Task: estimate the DFT (r2SCAN) result for the Heusler Co2TiAl(111) surface (Ti-terminated, with Co beneath).
Answer: electron work function 3.06 eV

Task: estimate the DFT (r2SCAN) result for the MnSnSb2O8(001) surface [Cmmm] (terminated by a half-occupied layer of SbO2, with SnO2 beneath).
Answer: electron work function 5.77 eV

Task: estimate the hybrid DFT (HSE06) result for a (001) film of La2Ni3Si2 (about 12 Å thick (on the ordered crystal's own axes), with Pt for the outermost Ni).
Answer: electron work function 4.15 eV

Q: What does r2SCAN+rVV10 give for the YPtAs(0001) surface [P63/mmc]?
A: The electron work function is 2.38 eV.

Q: What does DFT (r2SCAN) give for the spinel CuCr2Se4(100) surface (Cu-terminated, with Cr2Se4 beneath)?
A: The electron work function is 5.48 eV.

Task: estimate the DFT (PBEsol) result for the HfCrRuAl(110) surface [F-43m] (thickness t = 15.4 Å).
Answer: electron work function 4.41 eV

Task: estimate the r2SCAN+SOC result for the Ti2PtCuAl2(11-20) surface [P-6m2] (thickness t = 8.7 Å).
Answer: electron work function 4.72 eV

Task: estimate the DFT (PBEsol) result for the (110) surface of TiRu3RhAl3 [P4mm] (10.6 Å film).
Answer: electron work function 4.74 eV

Task: estimate the DFT (r2SCAN) result for the Ir3Sb2Te9(010) surface [Cmcm].
Answer: electron work function 4.69 eV

Task: estimate the DFT (r2SCAN) result for the (30-1) surface of Y5ZrN6 [C2/m].
Answer: electron work function 1.91 eV

Task: estimate the DFT (r2SCAN) result for the Nb2W3Mo2(0001) surface [R-3m] (Mo-terminated, with W beneath).
Answer: electron work function 3.99 eV

Task: estimate the DFT (r2SCAN) result for the PtZn3(0001) surface [P63/mmc].
Answer: electron work function 4.65 eV

Q: What does DFT (r2SCAN) give for the ordered TiGe0.25Si1.75(011) surface [I212121] (TiSi2-terminated, with TiGeSi beneath)?
A: The electron work function is 4.21 eV.

Task: estimate the DFT (r2SCAN) result for the Li3MgGa2(11-20) surface [P63/mmc].
Answer: electron work function 3.84 eV

Q: What does DFT (r2SCAN) give for the Ca3AuN(110) surface [Pm-3m] (terminated by a half-occupied layer of Ca, with CaAuN beneath)?
A: The electron work function is 2.68 eV.

Q: What does DFT (r2SCAN) give for the Ir2Zn2B(021) surface [Cmcm] (Zn-terminated, with Zn and Zn beneath)?
A: The electron work function is 4.24 eV.